Task: estimate the DFT-LDA result for BaSrPtO<sub>3</sub> (space group C2/m) (remark: doubtful: it includes the strain energy of another functional's geometry).
Answer: formation energy from the elements -2.4 eV per atom

Task: estimate the r²SCAN+rVV10 result for CuN<sub>4</sub>O<sub>10</sub> (space group P2<sub>1</sub>/m).
Answer: formation energy from the elements -0.3 eV per atom

Q: What does HSE give for the Na–Mg complex (Na<sub>i</sub>–Mg<sub>Si</sub>) in alpha-quartz silicon dioxide (space group P3<sub>2</sub>21) (remark: the host may rearrange around Mg_Si–Na_i(+2); the host may rearrange around Mg_Si–Na_i(+1))?
A: The (+/2+) CTL above the VBM is 0.36 eV and the (+/2+) CTL below the CBM is 7.42 eV.

Task: estimate the r²SCAN result for Mg3Ag2Zn (space group P4/mmm).
Answer: imaginary dielectric function ε<sub>2</sub> (interband only) at 3 eV 3.8 and imaginary dielectric function ε<sub>2</sub> (interband only) at 5 eV 1.8

Q: What does GGA-PBEsol give for YAgAl (space group P-62m)?
A: The lowest zone-center optical phonon frequency (negative if imaginary) is 92.57 cm-1, the phonon-induced electrical resistivity parallel to the basal plane at 300 K is 48.34 μΩ cm, the c-axis electron-phonon resistivity at 300 K is 29.40 μΩ cm, the dimensionless electron–phonon coupling λ<sub>el</sub>-ph is 0.445 and the electronic mean free path at T = 300 K is 4.584 nm.

Q: What does r²SCAN with HSE06 band edges give for a Cd vacancy defect in β-NaFeO2-type cadmium germanium nitride?
A: The (2-/-) CTL above the VBM is 1.36 eV and the (2-/-) CTL below the CBM is 0.90 eV.

Q: What does GGA-PBEsol give for Hf<sub>3</sub>Rh<sub>2</sub>CuGaAl<sub>2</sub> (space group Cm) (remark: doubtful: the average over energy may be far from the value at the Fermi level itself, and can even change the other way)?
A: The density of electronic states g(E) within roughly 0.4 eV on either side of the Fermi level is 0.378 states/eV per atom.

Q: What does r²SCAN+rVV10 give for Na3Sc2UTe6 (space group C2/m)?
A: The main component V<sub>zz</sub> of the EFG tensor at Sc is -0.38 ×10²¹ V/m², the η of the EFG at Sc is 0.03, the unsigned quadrupole coupling constant (QCC) of Sc is 2.00 MHz and the highest-frequency Sc NQR line is 0.429 MHz.

Task: estimate the r²SCAN result for Ba<sub>3</sub>Pt<sub>4</sub>In<sub>4</sub> (space group Immm).
Answer: nearest-neighbour Pt–In distance 2.79 Å and nearest-neighbour Ba–Pt distance 3.15 Å

Q: What does r²SCAN+rVV10 give for NH<sub>4</sub>NaS (space group R-3m)?
A: The N 2p PDOS per atom integrated over occupied states is 4.2, the band center ε_2p − E<sub>VBM</sub> of occupied N states is -7.94 eV, the H 1s PDOS per atom integrated over occupied states is 0.5, the band center ε_1s − E<sub>VBM</sub> of occupied H states is -8.14 eV, the S 3p PDOS per atom integrated over occupied states is 5.2 and the band center ε_3p − E<sub>VBM</sub> of occupied S states is -0.45 eV.

Q: What does HSE give for Pb5CdSe6 (space group C2/m)?
A: The formation energy from the elements is -0.6 eV per atom.

Q: What does r²SCAN give for Sr<sub>2</sub>Pd<sub>6</sub>CuGe (space group C2/m)?
A: The σ<sub>abs</sub>/V for a small spherical nanoparticle in water at λ = 400–700 nm is 18 μm²/μm³ and the σ<sub>abs</sub>/V for a small spherical nanoparticle in water at λ = 700–1350 nm is 5.8 μm²/μm³.

Task: estimate the SOGGA11-X result for ilmenite-type zinc metagermanate ([1-100], [0001] shear strain component = +4.5%).
Answer: calculated VBM–CBM gap 6.6 eV

Task: estimate the r²SCAN result for Sr<sub>3</sub>HfTiO<sub>7</sub> (space group I4mm) (+0.75% (110) biaxial strain).
Answer: strain perpendicular to the (110) plane -0.506 %

Q: What does r²SCAN+U give for PbVF<sub>6</sub> (space group P-1)?
A: The size of the spin moment per vanadium atom with spin-orbit interaction included is 0.78 Bohr magnetons and the total spin moment (SOC included) is 1.00 μB per formula unit.

Q: What does r²SCAN give for FeAuSb<sub>4</sub> (space group P2<sub>1</sub>/c)?
A: The magnetization M is 0.0 μB per atom.

Task: estimate the r²SCAN result for YSc<sub>2</sub>MgPd<sub>4</sub> (space group R-3m).
Answer: average interband ε₂ between 800 and 2500 nm 26

Q: What does r²SCAN give for CoIrCuGe (space group F-43m)?
A: The Bader volume averaged over Co sites is 10.7 Å³, the Bader volume averaged over Ir sites is 17.8 Å³, the Bader volume averaged over Cu sites is 10.1 Å³ and the Bader volume averaged over Ge sites is 12.0 Å³.

Q: What does r²SCAN shifted to the HSE06 gap give for Na<sub>5</sub>CuAs<sub>2</sub> (space group P6<sub>3</sub>/mmc)?
A: The static index of refraction (electronic only) is 2.63, the electronic dielectric constant is 6.89, the refractive index at a wavelength of 589 nm is 3.37, the zero-frequency electronic birefringence Δn(0) is 0.509, the birefringence (λ = 589 nm) is 1.446 and the direct absorption onset at α = 1 μm⁻¹ is 1.59 eV.

Q: What does r²SCAN give for Mg<sub>4</sub>AuIn (space group Pmmm)?
A: The C<sub>11</sub> is 43.4 GPa, the C<sub>12</sub> is 21.1 GPa, the C<sub>13</sub> is 39.0 GPa, the C<sub>22</sub> is 122 GPa, the C<sub>23</sub> is 27.2 GPa and the C<sub>33</sub> is 108 GPa.

Q: What does r²SCAN give for a (311)-oriented pyrochlore yttrium ruthenate surface (Y (out of Y<sub>3</sub>Ru) termination above 1.5 O (out of 2 O), O, 2 O and YRu<sub>3</sub>O<sub>2</sub>, from the bulk band edges)?
A: The valence band maximum below the vacuum level is 3.5 eV.

Task: estimate the r²SCAN+rVV10 result for an IrSi(011) [Pnma]/Hf<sub>3</sub>Te<sub>2</sub>(001) [I4/mmm] stack.
Answer: work of separation per unit area 0.62 J/m2, closest atomic contact across the interface 2.79 Å and V<sub>CPD</sub> 0.83 eV

Task: estimate the r²SCAN result for Nb<sub>5</sub>Sn<sub>2</sub>Ge (space group I4/mcm).
Answer: σ<sub>abs</sub>/V for a small spherical nanoparticle in water at λ = 400–700 nm 13 μm²/μm³ and σ<sub>abs</sub>/V for a small spherical nanoparticle in water at λ = 700–1350 nm 4.6 μm²/μm³

Task: estimate the r²SCAN+D3(BJ) result for Sc<sub>3</sub>Y<sub>2</sub>GaN<sub>6</sub> (space group P-6m2).
Answer: calculated VBM–CBM gap 1.5 eV

Q: What does r²SCAN+DMFT at 600 K with a fixed double counting give for ZrTiFe<sub>4</sub> (space group F-43m) (double counting: fixed, bands: r2scan, kelvin: 600)?
A: The spectral weight on magnetic ions normalised to the total at the poorer edge of the DMFT energy gap, assigned 0 if there is no gap or a broad band sets it is 0.00 %.

Task: estimate the r²SCAN result for AgInHfS<sub>3</sub> (space group Cmcm).
Answer: main component V<sub>zz</sub> of the EFG tensor at Hf 16.1 ×10²¹ V/m², η of the EFG at Hf 0.07, unsigned quadrupole coupling constant (QCC) of Hf 1316 MHz and highest-frequency Hf NQR line 282 MHz

Task: estimate the r²SCAN+U shifted to the HSE06 gap result for CaV<sub>2</sub>O<sub>5</sub> (space group Cmcm).
Answer: direct absorption onset at α = 1 μm⁻¹ 3.58 eV, calculated absorption edge offset above E<sub>g</sub> 0.02 eV, direct absorption onset at α = 10 μm⁻¹ 4.16 eV, direct contribution to the absorption coefficient at 589 nm 0.00 per μm and maximum theoretical PV efficiency for a 0.5-micrometer-thick absorber (direct absorption only) 0.8 %

Q: What does r²SCAN give for Pd<sub>2</sub>RhTe<sub>2</sub> (space group Ibam)?
A: The reflectance at 450 nm is 52 %, the reflectance at 550 nm is 59 %, the reflectance at 633 nm is 57 % and the reflectance at 650 nm is 57 %.

Task: estimate the AM05 result for Ni3Si (space group Pm-3m).
Answer: average volume per atom 10 Å³/atom

Q: What does HSE06 + spin-orbit coupling give for Y<sub>3</sub>O<sub>3</sub>S (space group R-3)?
A: The relaxation-time-normalized electrical conductivity of the undoped crystal at 900 K is 0.0032 ×10¹⁸ per Ω m s.

Q: What does r²SCAN give for ScCu<sub>4</sub>Zn (space group F-43m)?
A: The NN Cu–Cu separation is 2.42 Å, the nearest-neighbour Cu–Zn distance is 2.85 Å and the nearest-neighbour Sc–Cu distance is 2.85 Å.

Q: What does r²SCAN give for La<sub>2</sub>Pd<sub>2</sub>In (space group P4/mbm)?
A: The Δ<sub>SC</sub> is 0.22 meV, the superconducting gap spread is 42 %, the London length λ<sub>L</sub> is 72 nm, the superconducting coherence length is 240 nm, the electronic specific heat coefficient γ including electron-phonon enhancement is 13 mJ/(K² mol of formula units) and the DOS at E<sub>F</sub> summed over both spin channels is 0.71 per eV per atom.